Calculated properties

cubic Sc2O3 [Ia-3], Si on Sc's site next to interstitial H / HSE (remark: shallow levels aren't counted) / most positive stable charge state: 2 e / minimum stable defect charge q: -2 e
monoclinic hafnium oxide, lanthanum–magnesium complex (La_Hf–Mg_Hf) / HSE (remark: the host may rearrange around La_Hf–Mg_Hf(+2); shallow levels aren't counted) / most positive stable charge state: 2 e